{"compound": "amorphous As27Te64.2Se8.8", "method": "r2SCAN+D3", "remark": "a learned potential made the glass", "form. energy [eV per atom]": 0.100}
{"compound": "amorphous Si76Y13Ti6La5 oxide", "method": "DFT-r2SCAN", "remark": "a learned potential made the glass", "form. energy [eV per atom]": -3.079}
{"compound": "amorphous Ge0.12Si0.18Te0.399Se0.301", "method": "r2SCAN+D3", "remark": "a learned potential made the glass", "form. energy [eV per atom]": -0.119}
{"compound": "amorphous As21S79", "method": "r2SCAN+D3", "remark": "a learned potential made the glass", "form. energy [eV per atom]": 0.019}